When NpPb₂CsO₆ [R3] is calculated with r2SCAN shifted to the HSE06 gap, the calculated absorption onset energy minus bandgap is 0.02 eV, the energy at which direct absorption first reaches 10 per micrometre is 3.37 eV, the absorption coefficient at 589 nm from direct transitions is 0.00 per μm and the ideal solar cell efficiency η (thickness L = 0.5 μm, direct absorption) is 12.9 %.
When Th₃PN₃ [R-3] is calculated with r2SCAN shifted to the HSE06 gap, the calculated absorption onset energy minus bandgap is 0.14 eV, the energy at which direct absorption first reaches 10 per micrometre is 2.71 eV, the absorption coefficient at 589 nm from direct transitions is 7.5 per μm and the ideal solar cell efficiency η (thickness L = 0.5 μm, direct absorption) is 26.1 %.
When RbLiPm2Se4 [Cmcm] is calculated with r2SCAN+rVV10 shifted to the HSE06 gap (remark: 4f levels left out), the calculated absorption onset energy minus bandgap is 0.45 eV, the energy at which direct absorption first reaches 10 per micrometre is 3.14 eV, the absorption coefficient at 589 nm from direct transitions is 0.00 per μm and the ideal solar cell efficiency η (thickness L = 0.5 μm, direct absorption) is 8.7 %.
We ran r2SCAN shifted to the HSE06 gap on Ag₅SbO₅ [C2/m] and found that its calculated absorption onset energy minus bandgap is 0.23 eV, its energy at which direct absorption first reaches 10 per micrometre is 2.11 eV, its absorption coefficient at 589 nm from direct transitions is 10 per μm and its ideal solar cell efficiency η (thickness L = 0.5 μm, direct absorption) is 24.7 %.
We ran r2SCAN+U shifted to the HSE06 gap on WScCa₂O₆ [P2₁/c] and found that its calculated absorption onset energy minus bandgap is 0.64 eV, its energy at which direct absorption first reaches 10 per micrometre is 1.80 eV, its absorption coefficient at 589 nm from direct transitions is 1.8 per μm and its ideal solar cell efficiency η (thickness L = 0.5 μm, direct absorption) is 9.8 %.
When Rb₄As₂Se₅ [Cm] is calculated with r2SCAN+rVV10 shifted to the HSE06 gap, the calculated absorption onset energy minus bandgap is 0.12 eV, the energy at which direct absorption first reaches 10 per micrometre is 3.01 eV, the absorption coefficient at 589 nm from direct transitions is 0.00 per μm and the ideal solar cell efficiency η (thickness L = 0.5 μm, direct absorption) is 9.2 %.
When ScAgCsCl₆ [C2] is calculated with r2SCAN+rVV10 shifted to the HSE06 gap, the calculated absorption onset energy minus bandgap is 0.37 eV, the energy at which direct absorption first reaches 10 per micrometre is 2.49 eV, the absorption coefficient at 589 nm from direct transitions is 0.00 per μm and the ideal solar cell efficiency η (thickness L = 0.5 μm, direct absorption) is 12.0 %.
We ran r2SCAN+rVV10 shifted to the HSE06 gap on RbIBr₂ [P6₃/mmc] and found that its calculated absorption onset energy minus bandgap is 0.34 eV, its energy at which direct absorption first reaches 10 per micrometre is 3.54 eV, its absorption coefficient at 589 nm from direct transitions is 0.00 per μm and its ideal solar cell efficiency η (thickness L = 0.5 μm, direct absorption) is 2.0 %.
When Fe₇Sb₁₀O₁₈Br₈ [P-1] is calculated with r2SCAN+U+rVV10 shifted to the HSE06 gap, the calculated absorption onset energy minus bandgap is 0.70 eV, the energy at which direct absorption first reaches 10 per micrometre is 4.09 eV, the absorption coefficient at 589 nm from direct transitions is 0.00 per μm and the ideal solar cell efficiency η (thickness L = 0.5 μm, direct absorption) is 3.7 %.
We ran r2SCAN shifted to the HSE06 gap on In₂ZnCu₂S₅ [Cm] and found that its calculated absorption onset energy minus bandgap is 0.10 eV, its energy at which direct absorption first reaches 10 per micrometre is 2.57 eV, its absorption coefficient at 589 nm from direct transitions is 6.3 per μm and its ideal solar cell efficiency η (thickness L = 0.5 μm, direct absorption) is 29.8 %.
When V₂Mn₃Co₃O₁₆ [P1] is calculated with r2SCAN+U shifted to the HSE06 gap, the calculated absorption onset energy minus bandgap is 0.03 eV, the energy at which direct absorption first reaches 10 per micrometre is 2.75 eV, the absorption coefficient at 589 nm from direct transitions is 0.00 per μm and the ideal solar cell efficiency η (thickness L = 0.5 μm, direct absorption) is 12.4 %.
We ran r2SCAN+rVV10 shifted to the HSE06 gap on Ba₃GeI₂ [Fddd] and found that its calculated absorption onset energy minus bandgap is 0.13 eV, its energy at which direct absorption first reaches 10 per micrometre is 1.23 eV, its absorption coefficient at 589 nm from direct transitions is 19 per μm and its ideal solar cell efficiency η (thickness L = 0.5 μm, direct absorption) is 16.8 %.
We ran r2SCAN+rVV10 shifted to the HSE06 gap on AlTe [C2/m] and found that its calculated absorption onset energy minus bandgap is 0.79 eV, its energy at which direct absorption first reaches 10 per micrometre is 3.19 eV, its absorption coefficient at 589 nm from direct transitions is 0.59 per μm and its ideal solar cell efficiency η (thickness L = 0.5 μm, direct absorption) is 11.3 %.
When C₈H₁₄Cl₂Cu₂N₄S₂ [P2₁/c] is calculated with r2SCAN+rVV10 shifted to the HSE06 gap, the calculated absorption onset energy minus bandgap is 0.00 eV, the energy at which direct absorption first reaches 10 per micrometre is 2.59 eV, the absorption coefficient at 589 nm from direct transitions is 0.00 per μm and the ideal solar cell efficiency η (thickness L = 0.5 μm, direct absorption) is 8.9 %.
When Np₃S₅ [Pnma] is calculated with r2SCAN shifted to the HSE06 gap, the calculated absorption onset energy minus bandgap is 0.02 eV, the energy at which direct absorption first reaches 10 per micrometre is 1.55 eV, the absorption coefficient at 589 nm from direct transitions is 16 per μm and the ideal solar cell efficiency η (thickness L = 0.5 μm, direct absorption) is 32.0 %.
We ran r2SCAN+U shifted to the HSE06 gap on FeCrV4O12 [C2] and found that its calculated absorption onset energy minus bandgap is 0.05 eV, its energy at which direct absorption first reaches 10 per micrometre is 2.73 eV, its absorption coefficient at 589 nm from direct transitions is 0.00 per μm and its ideal solar cell efficiency η (thickness L = 0.5 μm, direct absorption) is 13.2 %.